DFT results

Cu2 Nb2 O7 in P-1, no. 2 / r2SCAN+U / volume of the unit cell 288.0 Å³ / number of atoms in the cell 22
ordered Ga0.625Al0.375Se in P3m1, no. 156 / r2SCAN+D3(BJ) / cell volume 394.2 Å³ / number of atoms in the cell 16
Mg25SnSe27 in Imm2 / r2SCAN+rVV10 / unit cell volume (106 atoms) 2202 Å³
Fe2 In2 O9 Sr4 in Fmmm, no. 69 / PBE+U / unit-cell volume (Z = 4) 1117 Å³
Co1 Ni1 Pd1 Pt1 in Pmmm, no. 47 / optB86b-vdW / volume of the unit cell (4 atoms) 52.18 Å³
BaSnS3 in C2/m / r2SCAN meta-GGA / conventional cell volume 525.4 Å³ / number of formula units Z 4
P1 Si1 Zn1 in Cm, no. 8 / r2SCAN+rVV10 / unit cell volume 226.1 Å³ / number of atoms in the cell 12
alpha-quartz GeO2 in P3221 / MACE-MPA-0+D3(BJ) (machine-learned potential) / cell volume 123.9 Å³ / number of formula units Z 3
As2 Hg2 Sr1 in I4/mmm, no. 139 / DFT (PBEsol) / cell volume (10 atoms) 244.4 Å³
Ir1 O6 Ru2 in P-3m1, no. 164 / DFT (PBEsol) / cell volume (9 atoms) 83.78 Å³
Co2Ni2ZnSi5 in P-3m1 / DFT (PBEsol) / cell volume (10 atoms) 119.9 Å³ / volume per atom 11.99 Å³
WC-type ZrS in P-6m2, no. 187 / OFR2 / volume of the conventional unit cell 35.17 Å³ / number of formula units Z 1
Ti3Au in P4/mmm / DFT-LDA / unit cell volume 64.03 Å³ / number of atoms in the cell 4
Pt8GeSi3 in Pm / DFT-LDA / volume of the conventional unit cell 173.6 Å³ / number of atoms in the cell 12 / volume per atom 14.46 Å³
Sb2 Te3 in R-3m, no. 166 / rev-vdW-DF2 / cell volume (hexagonal axes, 15 atoms) 489.9 Å³ / volume per atom 32.66 Å³
Pd7 Rh1 Sb16 Sm8 in I-4m2, no. 119 / r2SCAN meta-GGA / conventional cell volume (64 atoms) 1548 Å³
HoRh in Pm-3m / DFT (PBEsol) / unit cell volume (2 atoms) 37.80 Å³
C3 Ge1 Pb4 in P-4m2, no. 115 / PET-OMAD-S (machine-learned potential) / unit cell volume 169.5 Å³ / number of formula units Z 1 / volume per atom 21.19 Å³
C1 Nb2 in P-3m1, no. 164 / DFT (PBE) / cell volume 42.29 Å³ / number of atoms in the cell 3
Al1 La2 Rh4 Si3 in P-4m2, no. 115 / r2SCAN meta-GGA / volume of the unit cell (10 atoms) 177.6 Å³
Cs1 S12 Se6 Ta1 W8 in P63/mmc, no. 194 / r2SCAN+rVV10 / cell volume V (56 atoms) 1444 Å³
As3 Ga1 In4 P2 in Imm2, no. 44 / PET-MAD-S 1.6 (machine-learned potential) / unit cell volume 523.1 Å³ / number of atoms in the cell 20 / volume per atom 26.15 Å³
Ba2 H6 Mg1 in Fm-3m, no. 225 / vdW-DF3-opt2 / cell volume (Z = 4) 518.7 Å³ / volume per atom 14.41 Å³
Co1 Nb1 Pd1 in Imm2, no. 44 / r2SCAN+rVV10 / unit cell volume 85.46 Å³ / number of atoms in the cell 6
CaNiSi2O6 in C2/c / r2SCAN meta-GGA / conventional cell volume 436.0 Å³ / number of atoms in the cell 40
La3IrPt in C2/m / r2SCAN meta-GGA / volume of the conventional unit cell 621.6 Å³ / number of atoms in the cell 20 / volume per atom 31.08 Å³
NbMo in Cmme / PET-MAD-S 1.6 (machine-learned potential) / cell volume (8 atoms) 135.2 Å³
Mg1 Pt1 Sc1 Zn1 in F-43m, no. 216 / DFT (PBEsol) / conventional cell volume 266.5 Å³ / number of atoms in the cell 16 / volume per atom 16.66 Å³
In4 Mg1 O8 Zn1 in F-43m, no. 216 / PW91 / unit cell volume 752.5 Å³ / number of formula units Z 4
Bi2 Ti9 Zn1 in P4/mmm, no. 123 / r2SCAN meta-GGA / unit-cell volume (Z = 1) 216.1 Å³
Tl3GaS3 in C2/c / optB86b-vdW / volume of the unit cell (56 atoms) 1475 Å³
willemite-II Si3N4 in I-43d, no. 220 / PET-OMAD-S (machine-learned potential) / volume of the unit cell 269.4 Å³ / number of formula units Z 4